When interstitial Mg in Mg2SiO4 (Fd-3m) is calculated with r²SCAN with HSE06 band edges (remark: further charges may be stable), the unpaired electrons (charge +2) is 0.00 and the unpaired electrons (charge +1) is 1.